Calculated properties

Within r2SCAN, LiRb2SbF6 in Fm-3m is found to have a quadrupolar coupling at the ¹²¹Sb nucleus of 0.00 mm/s.